First-principles data

Task: estimate the r²SCAN result for BaPdPu2S4 [Cmcm].
Answer: EFG asymmetry (Ba) 0.38